* monoclinic Bi2Li3PuSe6 in C2/m: r²SCAN Se 4p PDOS per atom integrated over occupied states 4.7, Se 4p-band center vs. VBM (occupied states) -2.41 eV
* rhombohedral BiSeSn in R3m: r²SCAN+rVV10 Bi 6s PDOS per atom integrated over occupied states 1.9, barycentre of the filled part of the Bi 6s band referenced to the Fermi energy -10.81 eV, Bi 6p PDOS per atom integrated over occupied states 3.1, barycentre of the filled part of the Bi 6p band referenced to the Fermi energy -2.61 eV, Sn 5s PDOS per atom integrated over occupied states 1.8, barycentre of the filled part of the Sn 5s band referenced to the Fermi energy -6.58 eV
* monoclinic Cl7IrNa3 in Cm: r²SCAN+rVV10 Ir 5d PDOS per atom integrated over occupied states 7.1, Ir 5d-band center vs. VBM (occupied states) -3.08 eV, Cl 3p PDOS per atom integrated over occupied states 5.5, Cl 3p-band center vs. VBM (occupied states) -2.33 eV
* monoclinic Au2CuTe4 in C2/m: r²SCAN Te 5p PDOS per atom integrated over occupied states 4.3, barycentre of the filled part of the Te 5p band referenced to the Fermi energy -3.48 eV
* triclinic C2H14F2Fe2N2O10S2 in P-1: r²SCAN+U+rVV10 C 2p PDOS per atom integrated over occupied states 2.8, C 2p-band center vs. VBM (occupied states) -6.65 eV, O 2p PDOS per atom integrated over occupied states 5.0, O 2p-band center vs. VBM (occupied states) -5.05 eV, S 3p PDOS per atom integrated over occupied states 1.2, S 3p-band center vs. VBM (occupied states) -8.03 eV
* triclinic Ge4La12S28Sn in P1: r²SCAN La 5d PDOS per atom integrated over occupied states 1.7, La 4f PDOS per atom integrated over occupied states 0.2, La 4f-band center vs. VBM (occupied states) -1.31 eV, Sn 5s PDOS per atom integrated over occupied states 1.1, Sn 5s-band center vs. VBM (occupied states) -8.02 eV, Sn 5p PDOS per atom integrated over occupied states 2.0
* orthorhombic PaSe4Tl3 in Cmmm: r²SCAN+rVV10 Tl 6s PDOS per atom integrated over occupied states 1.9, Tl 6s-band center vs. VBM (occupied states) -4.88 eV, Tl 6p PDOS per atom integrated over occupied states 1.0, Pa 6d PDOS per atom integrated over occupied states 2.7, Pa 5f PDOS per atom integrated over occupied states 1.6, Pa 5f-band center vs. VBM (occupied states) -1.73 eV
* Mo6Fe3PtN2 in P21: r²SCAN Mo 4d PDOS per atom integrated over occupied states 5.1, barycentre of the filled part of the Mo 4d band referenced to the Fermi energy -3.07 eV, Fe 3d PDOS per atom integrated over occupied states 6.6, barycentre of the filled part of the Fe 3d band referenced to the Fermi energy -2.93 eV, Pt 5d PDOS per atom integrated over occupied states 8.8, barycentre of the filled part of the Pt 5d band referenced to the Fermi energy -4.37 eV
* monoclinic BaO8P2Pd in C2/m: r²SCAN O 2p PDOS per atom integrated over occupied states 5.0, O 2p-band center vs. VBM (occupied states) -3.28 eV
* monoclinic Pd2Se4V in C2/m: r²SCAN Pd 4d PDOS per atom integrated over occupied states 8.9, barycentre of the filled part of the Pd 4d band referenced to the Fermi energy -3.47 eV, V 3d PDOS per atom integrated over occupied states 3.8, barycentre of the filled part of the V 3d band referenced to the Fermi energy -1.97 eV, Se 4p PDOS per atom integrated over occupied states 4.4, barycentre of the filled part of the Se 4p band referenced to the Fermi energy -3.83 eV
* orthorhombic ordered YSn0.5Si0.5 in Amm2: r²SCAN Y 4d PDOS per atom integrated over occupied states 2.2, barycentre of the filled part of the Y 4d band referenced to the Fermi energy -2.01 eV, Sn 5s PDOS per atom integrated over occupied states 1.3, barycentre of the filled part of the Sn 5s band referenced to the Fermi energy -7.97 eV, Sn 5p PDOS per atom integrated over occupied states 2.9, barycentre of the filled part of the Sn 5p band referenced to the Fermi energy -2.81 eV
* monoclinic La2PdZn in P2_1/m: r²SCAN Zn 3d PDOS per atom integrated over occupied states 9.9, barycentre of the filled part of the Zn 3d band referenced to the Fermi energy -7.35 eV
* Ca5Al in C2/m: r²SCAN Al 3p PDOS per atom integrated over occupied states 3.4, barycentre of the filled part of the Al 3p band referenced to the Fermi energy -1.28 eV
* monoclinic Cs2O4OsRb in C2: r²SCAN O 2p PDOS per atom integrated over occupied states 5.0, O 2p-band center vs. VBM (occupied states) -3.90 eV
* monoclinic Bi2GeO5 in Cm: r²SCAN Bi 6s PDOS per atom integrated over occupied states 1.7, Bi 6s-band center vs. VBM (occupied states) -8.23 eV, Bi 6p PDOS per atom integrated over occupied states 1.4, Bi 6p-band center vs. VBM (occupied states) -3.24 eV, Ge 4s PDOS per atom integrated over occupied states 0.6, Ge 4s-band center vs. VBM (occupied states) -6.86 eV
* monoclinic C2O2Rb in C2/m: r²SCAN Rb 4p PDOS per atom integrated over occupied states 6.0, Rb 4p-band center vs. VBM (occupied states) -10.30 eV, C 2p PDOS per atom integrated over occupied states 2.2, C 2p-band center vs. VBM (occupied states) -6.29 eV, O 2p PDOS per atom integrated over occupied states 4.8, O 2p-band center vs. VBM (occupied states) -4.30 eV
* trigonal AgF6HfNa in P-31c: r²SCAN Ag 4d PDOS per atom integrated over occupied states 10, Ag 4d-band center vs. VBM (occupied states) -0.51 eV, Hf 5d PDOS per atom integrated over occupied states 1.4, Hf 5d-band center vs. VBM (occupied states) -4.98 eV, F 2p PDOS per atom integrated over occupied states 5.6, F 2p-band center vs. VBM (occupied states) -3.98 eV
* tetragonal BPt2Rh4Sn2 in I4/mmm: r²SCAN Sn 5p PDOS per atom integrated over occupied states 2.4, barycentre of the filled part of the Sn 5p band referenced to the Fermi energy -4.63 eV, B 2p PDOS per atom integrated over occupied states 2.3, barycentre of the filled part of the B 2p band referenced to the Fermi energy -5.61 eV
* tetragonal GeHfSe in P4/nmm: r²SCAN Hf 5d PDOS per atom integrated over occupied states 3.0, Ge 4s PDOS per atom integrated over occupied states 1.3, barycentre of the filled part of the Ge 4s band referenced to the Fermi energy -9.30 eV, Ge 4p PDOS per atom integrated over occupied states 2.8, barycentre of the filled part of the Ge 4p band referenced to the Fermi energy -4.09 eV, Se 4p PDOS per atom integrated over occupied states 4.5
* Cs2(OH)I in P21/m: r²SCAN+rVV10 Cs 5p PDOS per atom integrated over occupied states 6.0, Cs 5p-band center vs. VBM (occupied states) -7.06 eV, O 2p PDOS per atom integrated over occupied states 5.3, O 2p-band center vs. VBM (occupied states) -1.08 eV, H 1s PDOS per atom integrated over occupied states 0.3, H 1s-band center vs. VBM (occupied states) -3.80 eV
* tetragonal As2MnZr in P4/nmm: r²SCAN As 4p PDOS per atom integrated over occupied states 3.7, barycentre of the filled part of the As 4p band referenced to the Fermi energy -4.32 eV
* tetragonal Al3La2Pt4Sc in P-4m2: r²SCAN La 5d PDOS per atom integrated over occupied states 2.1, barycentre of the filled part of the La 5d band referenced to the Fermi energy -2.57 eV, La 4f PDOS per atom integrated over occupied states 0.2, barycentre of the filled part of the La 4f band referenced to the Fermi energy -2.23 eV, Sc 3d PDOS per atom integrated over occupied states 1.8, barycentre of the filled part of the Sc 3d band referenced to the Fermi energy -2.47 eV
* rhombohedral Br6In2NaU in R3: r²SCAN+U Br 4p PDOS per atom integrated over occupied states 5.4, Br 4p-band center vs. VBM (occupied states) -3.37 eV
* Cs2Np2(PO4)F7 in P21/c: r²SCAN+U P 3p PDOS per atom integrated over occupied states 1.0, P 3p-band center vs. VBM (occupied states) -5.26 eV, O 2p PDOS per atom integrated over occupied states 4.9, O 2p-band center vs. VBM (occupied states) -2.91 eV, F 2p PDOS per atom integrated over occupied states 5.5, F 2p-band center vs. VBM (occupied states) -3.58 eV
* tetragonal NiRh5V2 in I4/mmm: r²SCAN V 3d PDOS per atom integrated over occupied states 3.8, barycentre of the filled part of the V 3d band referenced to the Fermi energy -2.54 eV, Ni 3d PDOS per atom integrated over occupied states 8.7, barycentre of the filled part of the Ni 3d band referenced to the Fermi energy -2.17 eV, Rh 4d PDOS per atom integrated over occupied states 8.2, barycentre of the filled part of the Rh 4d band referenced to the Fermi energy -3.26 eV
* tetragonal HfP4S12 in I4_1/a: r²SCAN Hf 5d PDOS per atom integrated over occupied states 2.5, P 3p PDOS per atom integrated over occupied states 2.8, S 3p PDOS per atom integrated over occupied states 4.4, S 3p-band center vs. VBM (occupied states) -2.57 eV
* tetragonal AuLa2Rh4Sb3 in P-4m2: r²SCAN La 5d PDOS per atom integrated over occupied states 2.1, barycentre of the filled part of the La 5d band referenced to the Fermi energy -2.54 eV, La 4f PDOS per atom integrated over occupied states 0.2, barycentre of the filled part of the La 4f band referenced to the Fermi energy -1.80 eV, Rh 4d PDOS per atom integrated over occupied states 8.5, barycentre of the filled part of the Rh 4d band referenced to the Fermi energy -2.53 eV
* monoclinic NiRh in C2: r²SCAN Ni 3d PDOS per atom integrated over occupied states 8.7, barycentre of the filled part of the Ni 3d band referenced to the Fermi energy -2.17 eV, Rh 4d PDOS per atom integrated over occupied states 8.3, barycentre of the filled part of the Rh 4d band referenced to the Fermi energy -3.07 eV
* triclinic Al2FeO12P3 in P1: r²SCAN+U O 2p PDOS per atom integrated over occupied states 5.1, O 2p-band center vs. VBM (occupied states) -2.70 eV
* monoclinic GaNi6Rh in C2/m: r²SCAN Ga 4p PDOS per atom integrated over occupied states 2.7, barycentre of the filled part of the Ga 4p band referenced to the Fermi energy -4.36 eV
* tetragonal Pd9Sb2Sr in I4_1/amd: r²SCAN Pd 4d PDOS per atom integrated over occupied states 9.4, barycentre of the filled part of the Pd 4d band referenced to the Fermi energy -2.81 eV, Sb 5s PDOS per atom integrated over occupied states 1.6, barycentre of the filled part of the Sb 5s band referenced to the Fermi energy -10.37 eV, Sb 5p PDOS per atom integrated over occupied states 3.2, barycentre of the filled part of the Sb 5p band referenced to the Fermi energy -4.86 eV
* orthorhombic CoCsO3Yb in Cmcm: r²SCAN+U Cs 5p PDOS per atom integrated over occupied states 5.9, Cs 5p-band center vs. VBM (occupied states) -8.39 eV, Yb 5d PDOS per atom integrated over occupied states 1.3, Yb 5d-band center vs. VBM (occupied states) -3.55 eV, Yb 4f PDOS per atom integrated over occupied states 13.1, Yb 4f-band center vs. VBM (occupied states) -1.65 eV